Simulation summary

DFT-PBEsol predicts that KCs₂Cl₃ (space group P3̄m1, no. 164) has a min. optical phonon freq. at Γ (imag. as negative) of 41.46 cm^-1, a mean electronic dielectric constant ε_∞ of 2.487, a directionally averaged long-wavelength refractive index of 1.577 and a double refraction (n_e − n_o) of 0.005. r²SCAN+rVV10 predicts that wurtzite MgS has a volumetric mass density of 2.08 g cm⁻³, an E_compound − E_competing phases of 49 meV atom⁻¹ and an atomization energy per atom of 4.10 eV atom⁻¹. Experiment gives MgS (Fm-3m) a cohesive energy of 4 eV per atom (from formation heats). Experiment gives MgS (cubic, Fm-3m) a density of 2.68 g/cm³ (298 K). DFT (r2SCAN) predicts that ordered Ga₀.₂₅Al₀.₇₅As (space group P4̄3m, no. 215) has a hole polaron binding energy (Fröhlich model) of 12 meV and a binding energy E_b of the Frohlich electron polaron of 6 meV. r²SCAN with spin–orbit coupling predicts that ScKO₂ (space group R3̄m, no. 166) has a magnitude of the valence-band spin splitting of 0.00 meV, a VB spin-splitting coefficient α of 0.00 eV Å, a conduction-electron spin splitting of 0.00 meV and a conduction-band spin-splitting coefficient α of 0.00 eV Å. hybrid DFT (HSE06) gives ZnBeTe2 (space group P-4m2) a high-frequency dielectric constant ε_∞ of 7.08, a refraction index of 2.66, a birefringence of 0.012, a sub-gap reflectivity R of 0.206 and an electronic polarisability of 16.1 Å³ per formula unit. DFT (r2SCAN) predicts that Sc4Ni2ZnGa (space group R-3m) has a wavelength of the reflectance dip of 720 nm and a reflectivity at the bottom of the spectral dip of 33 %. r²SCAN+rVV10 predicts that Pd(111) in contact with rock salt-type BaO(001) (remark: this method failed a lab check: a work of adhesion's change between two substrates) has a reversible work per unit area to separate the interface into two free surfaces of 1.13 J/m2, a W_ad (capped at 2γ_metal) of 1.13 J/m2 and an angle of contact of 114 degrees. r²SCAN with HSE06 band edges predicts that O on P's site in chalcopyrite ZnGeP2 (space group I-42d) has a (+1/0) charge transition level above the VBM of 0.79 eV, a (+1/0) charge transition level below the CBM of 1.10 eV, a (0/-1) charge transition level above the VBM of 0.93 eV and a (0/-1) charge transition level below the CBM of 0.96 eV. r²SCAN+rVV10 with HSE06 band edges predicts that Fm-3m BaO(100) on I-42d CaGeN2(001) has a valence-band offset (BaO minus CaGeN₂) of -1.01 eV and a conduction-band offset (BaO minus CaGeN₂) of -1.79 eV. DFT (r2SCAN) predicts that ZnMn₂C (space group R3̄m, no. 166) has an E_f of -0.08 eV atom⁻¹. DFT (r2SCAN) predicts that InNi₂Mg₂ (space group C2/c, no. 15) has a real relative permittivity (n² − k²) at 633 nm of -6.0 and an optical dielectric constant (imaginary part, 633 nm) of 20. DFT (r2SCAN) predicts that AlAgCu₂Y₄ (space group R3̄m, no. 166) has an Al 3p orbital occupancy per atom of 2.5 and an Al 3p-band center vs. E_F (occupied states) of -1.91 eV.